With r2SCAN+D4, we obtain for Ca2HgZnTe4 (R3m) a volume of the conventional unit cell (hexagonal axes) of 890.2 Å³, a number of atoms in the cell of 24 and a volume per atom of 37.09 Å³. Calculations on Mg5S4Se (I4/mmm) with GGA-PBEsol yield a volume of the conventional unit cell (20 atoms) of 359.5 Å³ and a volume per atom of 17.98 Å³. With GGA-PBE, we obtain for LaNi5P3 (Cmcm) a volume of the conventional unit cell of 492.1 Å³, a number of formula units Z of 4 and a volume per atom of 13.67 Å³. With r²SCAN, we obtain for SrRhSi3 (I4mm) a volume of the conventional unit cell (Z = 2) of 181.1 Å³ and a volume per atom of 18.11 Å³. With GGA-PBEsol, we obtain for WC-type vanadium nitride (P-6m2) a volume of the conventional unit cell of 16.78 Å³ and a number of atoms in the cell of 2. With vdW-DF-cx, we obtain for Cs2AgIrCl6 (Fm-3m) a volume of the conventional unit cell (Z = 4) of 1016 Å³. With GGA-PBEsol, we obtain for InGa2B3As6 (P3m1) a volume of the conventional unit cell of 224.5 Å³ and a number of atoms in the cell of 12. Calculations on KLu2Zn3Ge3 (P-6m2) with r²SCAN yield a volume of the conventional unit cell of 195.0 Å³ and a number of atoms in the cell of 9. With r2SCAN+D4, we obtain for Al4O3(AsO4)2 (P-1) a volume of the conventional unit cell of 225.1 Å³ and a number of atoms in the cell of 17. With LAK, we obtain for K2NaP (P6_3/mmc) a volume of the conventional unit cell of 236.6 Å³, a number of formula units Z of 2 and a volume per atom of 29.58 Å³. With GGA-PBEsol, we obtain for Zr3Ag3Au2 (Pmm2) a volume of the conventional unit cell of 147.7 Å³, a number of formula units Z of 1 and a volume per atom of 18.47 Å³. With r²SCAN, we obtain for AgBSe2 (I-42d) a volume of the conventional unit cell (Z = 4) of 305.9 Å³. With GGA-PBEsol, we obtain for Ag3BiO4 (Fmm2) a volume of the conventional unit cell (32 atoms) of 536.5 Å³. Calculations on K2CuSb (Cmcm) with HSEsol yield a volume of the conventional unit cell (16 atoms) of 508.8 Å³. With PET-MAD-S 1.6 (machine-learned potential), we obtain for YScN2 (Cm) a volume of the conventional unit cell (Z = 6) of 312.5 Å³ and a volume per atom of 13.02 Å³. With optPBE-vdW, we obtain for Tl2ICl (Pm) a volume of the conventional unit cell of 152.5 Å³ and a number of formula units Z of 1. Calculations on Li4AgBr5 (I4/mmm) with GGA-PBE yield a volume of the conventional unit cell (20 atoms) of 442.8 Å³. With optB86b-vdW, we obtain for Rh4NiPt3Ge4 (P-43m) a volume of the conventional unit cell of 189.5 Å³ and a number of formula units Z of 1. With GGA-PBEsol, we obtain for Mg4Si3GeN8 (P1) a volume of the conventional unit cell of 174.9 Å³, a number of formula units Z of 1 and a volume per atom of 10.93 Å³. Calculations on potassium cyanide (KCN) (Cc) with r²SCAN yield a volume of the conventional unit cell of 270.4 Å³ and a number of atoms in the cell of 12. With rVV10, we obtain for PdSiS3 (C2/m) a volume of the conventional unit cell (20 atoms) of 424.2 Å³. Calculations on Co8Al7 (I4/mmm) with r²SCAN yield a volume of the conventional unit cell (30 atoms) of 341.4 Å³. Calculations on YbMgCd2 (Fm-3m) with r²SCAN yield a volume of the conventional unit cell of 370.2 Å³, a number of atoms in the cell of 16 and a volume per atom of 23.14 Å³. With PET-MAD-S 1.6 (machine-learned potential), we obtain for Ga4PAs3 (Pmm2) a volume of the conventional unit cell of 177.2 Å³, a number of formula units Z of 1 and a volume per atom of 22.15 Å³. With GGA-PBE, we obtain for NbSb (P63/mmc) a volume of the conventional unit cell of 85.08 Å³, a number of formula units Z of 2 and a volume per atom of 21.27 Å³. With HISS+SOC, we obtain for Ba3BeN2S (P4/mmm) a volume of the conventional unit cell of 168.4 Å³ and a number of formula units Z of 1. With GGA-PBEsol, we obtain for CoZr4N5 (I4/m) (remark: not the ground state) a volume of the conventional unit cell (Z = 2) of 227.8 Å³. With MACE-MPA-0 (machine-learned potential), we obtain for Ag2NiSn (F-43m) a volume of the conventional unit cell of 273.3 Å³ and a number of atoms in the cell of 16. Calculations on HfV3N4 (Pm-3m) with r2SCAN+D3(BJ) yield a volume of the conventional unit cell (Z = 1) of 75.31 Å³. With r²SCAN, we obtain for Pb8S7Se (P2/m) a volume of the conventional unit cell of 432.2 Å³ and a number of formula units Z of 1. Calculations on Na2Nb3B14 (P6/mmm) with GGA-PBE yield a volume of the conventional unit cell (19 atoms) of 174.4 Å³. Calculations on KIrO2 (P-3m1) with HSE yield a volume of the conventional unit cell (Z = 1) of 53.05 Å³.